Simulation summary

[r²SCAN+U] TlFeC2O6 (R-3, no. 148): magnetic moment per atom = 0.00 Bohr magnetons per atom
[r²SCAN] PbPtZr6 (F4132, no. 210): magnetic moment per atom = 0.00 Bohr magnetons per atom
[GGA-PBEsol] CeSF (P4/nmm), -0.75% biaxial strain in the (001) plane: magnetic moment per atom = 0.30 Bohr magnetons per atom
[GGA-PBEsol] Mn3Cu2Ag3 (Immm), on the lattice of Mn3Cu2Zn3: magnetic moment per atom = 1.31 Bohr magnetons per atom
[r²SCAN] Zn4Co5 (I4/mmm, no. 139): magnetic moment per atom = 0.89 Bohr magnetons per atom
[r²SCAN] S4N2 (P42nm, no. 102): magnetic moment per atom = 0.00 Bohr magnetons per atom
[r²SCAN] Sr3BO3P (P63/mmc, no. 194): magnetic moment per atom = 0.00 Bohr magnetons per atom
[r²SCAN] Ti2CoIr2CuGa2 (P-4m2): magnetic moment per atom = 0.00 Bohr magnetons per atom
[r²SCAN] Ga2Cr (P4/mmm, no. 123): magnetic moment per atom = 0.00 Bohr magnetons per atom
[r²SCAN] ordered Ba0.5Ca0.5O2 (P-1, no. 2): magnetic moment per atom = 0.00 Bohr magnetons per atom
[r²SCAN+rVV10] AgAuO2H2 (P-1, no. 2): magnetic moment per atom = 0.00 Bohr magnetons per atom
[r²SCAN] Ni6Zr3Si2 (Im-3m, no. 229): magnetic moment per atom = 0.08 Bohr magnetons per atom
[r²SCAN] MnTi (Pm-3m, no. 221): magnetic moment per atom = 0.47 Bohr magnetons per atom
[r²SCAN+rVV10] VSbP (Pmm2, no. 25) (remark: the magnetic order is undecided): magnetic moment per atom = 0.02 Bohr magnetons per atom
[r²SCAN] GaMn2Ti5 (I4/mmm, no. 139): magnetic moment per atom = 0.45 Bohr magnetons per atom
[r²SCAN] AgClF (C2/c): magnetic moment per atom = 0.00 Bohr magnetons per atom
[r²SCAN] ZrPa3Li4Se8 (R-3m, no. 166): magnetic moment per atom = 0.00 Bohr magnetons per atom
[r²SCAN] NpBaCsO4 (I4mm, no. 107): magnetic moment per atom = 0.29 Bohr magnetons per atom
[r²SCAN] Ta2NpN5 (Cmcm, no. 63): magnetic moment per atom = 0.00 Bohr magnetons per atom
[DFT-LDA] C8H5NiS5 (P21, no. 4), at 1.5 GPa: magnetic moment per atom = 0.04 Bohr magnetons per atom
[WC] CoFe3Nb2 (R-3m, no. 166): magnetic moment per atom = 0.41 Bohr magnetons per atom
[r²SCAN] UPa3Li3Se8 (R-3m, no. 166): magnetic moment per atom = 0.53 Bohr magnetons per atom
[r²SCAN] ZnNaP (P63/mmc, no. 194): magnetic moment per atom = 0.00 Bohr magnetons per atom
[r²SCAN] AlTcGe (P4/nmm, no. 129): magnetic moment per atom = 0.00 Bohr magnetons per atom